Computed values

According to AM05, Ta3Nb5Au2 (Amm2) (remark: doubtful: it includes the strain energy of another functional's geometry) has an E_mix (ref. Ta4Au and Nb4Au, both Fmmm) of -3.998 meV atom⁻¹.